Calculated properties

PET-OMAD-S (machine-learned potential) gives WNb [Cmmm, No. 65] a unit-cell volume of 66.02 Å³ and a number of atoms in the cell of 4. DFT (PBEsol) gives Pt<sub>3</sub>TiSc<sub>2</sub> [Immm, No. 71] a volume of the conventional unit cell (Z = 2) of 206.7 Å³. LDA+U gives Rb2NaAgTi2O6 [C2] a volume of the conventional unit cell (24 atoms) of 347.3 Å³. PET-OMat-S (machine-learned potential) predicts that ZnCd<sub>2</sub>CaO<sub>4</sub> [Pm, No. 6] has a conventional cell volume of 127.9 Å³, a number of atoms in the cell of 8 and a volume per atom of 15.99 Å³. PBE+D3 gives AlGa<sub>3</sub>P<sub>4</sub> [P3m1, No. 156] a cell volume of 167.1 Å³ and a number of formula units Z of 1. DFT (PBEsol) gives MoCr<sub>3</sub> [Fm-3m, No. 225] a unit-cell volume of 195.8 Å³ and a number of formula units Z of 4. PET-MAD-S 1.6 (machine-learned potential) gives CuV<sub>3</sub> [Cmmm, No. 65] a cell volume of 102.4 Å³ and a number of atoms in the cell of 8. r²SCAN+rVV10 gives Ge<sub>2</sub>Si<sub>3</sub>C<sub>5</sub> [Imm2, No. 44] a cell volume of 245.8 Å³, a number of formula units Z of 2 and a volume per atom of 12.29 Å³. PET-OMat-S (machine-learned potential) predicts that Ge<sub>4</sub>RuCo<sub>4</sub>Ni [P4/mmm, No. 123] has a unit cell volume of 124.4 Å³, a number of formula units Z of 1 and a volume per atom of 12.44 Å³. BEEF-vdW gives PdTaTe<sub>3</sub>S [P3m1, No. 156] a cell volume of 156.8 Å³ and a number of formula units Z of 1. DFT (PBE) predicts that MnSnSb [Fddd] has a volume of the conventional unit cell (Z = 16) of 989.8 Å³ and a volume per atom of 20.62 Å³. SevenNet-l3i5 (machine-learned potential) gives kesterite SnZnAgCuS<sub>4</sub> a conventional cell volume of 351.3 Å³ and a number of atoms in the cell of 16.